First-principles data

According to r²SCAN+rVV10, Ba1 Ge1 Zn1 [#194] has a magnetic moment per formula unit of 0.00 μB.

At the DFT-r2SCAN level, Li1 P1 S4 Zn1 [#82] shows a magnetic moment per formula unit of 0.00 μB.

According to DFT-HSE06, Ge7 Hf1 Se7 Y13 [#5] has a magnetic moment per formula unit of 0.00 μB.

According to DFT-r2SCAN, Ba3 Nb2 O12 Ru2 [#123] has a magnetic moment per formula unit of 4.10 μB.

According to DFT-r2SCAN, S1 Sc1 [#187] has a magnetic moment per formula unit of 0.00 μB.

According to DFT-r2SCAN, Co1 Ir1 La2 O6 [#14] has a magnetic moment per formula unit of 4.0 μB.

According to DFT-r2SCAN, Ge1 Mg2 O4 [#139] has a magnetic moment per formula unit of 0.00 μB.

At the DFT-r2SCAN level, Eu1 I1 O1 [#129] (remark: the magnetic order is undecided) shows a magnetic moment per formula unit of 6.0 μB.

According to DFT-r2SCAN, Cr1 F6 Na1 Ni1 [#102] (remark: another spin order may be lower) has a magnetic moment per formula unit of 5.00 μB.

At the DFT-r2SCAN level, Ag2 Ba1 K1 O4 [#123] shows a magnetic moment per formula unit of 0.00 μB.

According to r²SCAN+rVV10, rock-salt EuS has a magnetic moment per formula unit of 6.99 μB.

At the DFT (LDA) level, MoReS3Se [P3m1] shows a magnetic moment per formula unit of 0.00 μB.